DFT results

We ran r²SCAN+rVV10 on C$_{7}$H$_{6}$N$_{6}$O$_{6}$ [P-1, #2] and found that its energy separation ΔE to the next valence band is 0.01 eV.